Computed values

compound & symmetry & functional & remark & result \\
\hline
RbLiSnBr5Cl & P1 & PBEsol & - & conventional cell volume 303.5 Å³; number of formula units Z 1; volume per atom 33.72 Å³ \\
VLaSrO$_4$ & I4mm, tetragonal & r2SCAN & - & conventional cell volume (Z = 2) 187.9 Å³ \\
LuYInSbO7 & Imma & r2SCAN & - & conventional cell volume (Z = 4) 557.9 Å³ \\
Sb$_5$AsP$_6$ & P31m, trigonal & rVV10 & - & conventional cell volume (12 atoms) 332.1 Å³; volume per atom 27.67 Å³ \\
Ti$_4$GeC$_2$Bi & P$\bar{6}$m2, hexagonal & r2SCAN & - & conventional cell volume 117.0 Å³; number of formula units Z 1 \\
KCsGe$_2$Cl$_6$ & P4/mmm, tetragonal & PBEsol & - & conventional cell volume 276.3 Å³; number of formula units Z 1 \\
Li$_6$CS & P$\bar{6}$m2, hexagonal & PBEsol & - & conventional cell volume 95.57 Å³; number of atoms in the cell 8; volume per atom 11.95 Å³ \\
Ti$_2$SiO & Cmmm, orthorhombic & MACE-MPA-0 (machine-learned potential) & doubtful: it relaxed to a cell whose proportions differ from the given one's by over 8% & conventional cell volume (8 atoms) 106.8 Å³ \\
LaTe$_2$ & Pmmn, orthorhombic & r2SCAN & - & conventional cell volume 194.0 Å³; number of formula units Z 2 \\
Ru$_4$Mo$_3$Nb & P$\bar{6}$m2, hexagonal & r2SCAN & - & conventional cell volume (Z = 1) 118.8 Å³ \\
Cu$_2$Pd & C2/m, monoclinic & optPBE-vdW & - & conventional cell volume (12 atoms) 160.4 Å³ \\
ordered In$_{0.5}$Ga$_{0.5}$P & Aem2, orthorhombic & PBEsol & - & conventional cell volume (32 atoms) 722.5 Å³ \\
FeRhMnHf & P4/nmm, tetragonal & PBEsol & - & conventional cell volume (8 atoms) 112.9 Å³ \\
TiAg$_2$K$_2$Se$_4$ & C222, orthorhombic & rSCAN & - & conventional cell volume 502.7 Å³; number of atoms in the cell 18; volume per atom 27.93 Å³ \\
LiS & P6$_3$/mmc, hexagonal & PBEsol & - & conventional cell volume (8 atoms) 126.5 Å³; volume per atom 15.81 Å³ \\
TiHfAs & P$\bar{6}$2m, hexagonal & r2SCAN & - & conventional cell volume 155.0 Å³; number of formula units Z 3 \\